| formula | symmetry | case | lab value | theory | remark | result |
|---|---|---|---|---|---|---|
| NiAu7Zn4 | P-1 | - | - | r2SCAN | - | electrons per atom (filled shells, Ni 3d) 9.0; band centre from the Fermi level (filled shells, Ni 3d) -1.14 eV; electrons per atom (filled shells, Au 5d) 9.8; band centre from the Fermi level (filled shells, Au 5d) -4.80 eV; electrons per atom (filled shells, Zn 3d) 10; band centre from the Fermi level (filled shells, Zn 3d) -7.65 eV |
| CaFe2O4-type CaCo2O4 | - | Cl replacing O, site 4c at 0.3 0.25 0.85 | - | HSE06 | further charges may be stable | transition level above valence band (+1/0) 2.45 eV; transition level below conduction band (+1/0) 1.10 eV |
| SrB2Se6 | Cmc2_1 | - | - | r²SCAN+rVV10 | - | theoretical band gap 2.00 eV |
| BiMgSc2O6 | R3 | - | - | r2SCAN | - | field gradient Vzz (Bi) 6.47 ×10²¹ V/m²; field gradient's asymmetry (Bi) 0.00; quadrupole coupling size (Bi) 66.0 MHz; highest NQR line (Bi) 11.0 MHz; field gradient Vzz (Mg) 0.47 ×10²¹ V/m²; field gradient's asymmetry (Mg) 0.00 |
| ordered KI0.2Br0.8 | I4/mmm | - | - | r²SCAN+SOC | - | valence spin splitting 0.00 meV; valence spin splitting coefficient α 0.00 eV Å; conduction spin splitting 0.00 meV; conduction spin splitting coefficient α 0.00 eV Å |
| C28H32NiP2S2 | P-1 | - | - | r²SCAN+rVV10 shifted to the HSE06 gap | - | refractive index at long wavelengths 1.85; electronic permittivity 3.41; refractive index at 589 nm 1.90; birefringence at long wavelengths 0.211; birefringence at 589 nm 0.241; Abbe number 19 |
| Bi4Fe3O12 | I-43d | - | - | r²SCAN+U | - | shear modulus 34 GPa; Young's modulus 81 GPa |
| Ag2Mn3S6 | C2/m | at 300 K | - | r2SCAN | - | cubic forces at classical thermal displacements percent of harmonic 22; four phonon percent of heat carrying phonons scattering 29; tunnelling percent of conductivity 35 |
| AgAlS2 | R3m | - | AgAlS2 (chalcopyrite, I-42d): refractive index 2.3 | r²SCAN shifted to the HSE06 gap | - | refractive index at long wavelengths 2.55; electronic permittivity 6.50; refractive index at 589 nm 2.69; birefringence at long wavelengths 0.214; birefringence at 589 nm 0.260; Abbe number 13 |
| Ba2BiSb2 | P4/mbm | - | - | r²SCAN+rVV10 | - | states at the Fermi level 0.59 per eV per atom |
| C16H20Cl2CuN4O10 | P-1 | - | - | r²SCAN+rVV10 shifted to the HSE06 gap | - | onset of direct absorption at 1 per μm 4.40 eV; theoretical onset above band gap 0.47 eV; onset of direct absorption at 10 per μm 4.47 eV; direct absorption at 589 nm 0.00 per μm; efficiency of an ideal solar cell 0.5 μm thick by direct absorption 0.0 % |
| AgAuF6 | R-3 | - | - | r²SCAN+SOC | The undoped crystal's own electrons and holes change the coefficient by 10 μV/K or more up to 10¹⁸ per cm³ at 600 K and up to 10¹⁹ at 900 K, and the second set's often at heavier doping and lower temperature too. Those values hang on the gap, and on giving electrons and holes the same relaxation time. r2SCAN usually makes a gap too narrow. HSE06 gives these bands a gap of 1.39 eV | undoped conductivity over relaxation time (a, 600 K) 0.017 ×10¹⁸ per Ω m s; undoped conductivity over relaxation time (a, 900 K) 0.36 ×10¹⁸ per Ω m s; undoped conductivity over relaxation time (c, 600 K) 0.017 ×10¹⁸ per Ω m s; undoped conductivity over relaxation time (c, 900 K) 0.39 ×10¹⁸ per Ω m s |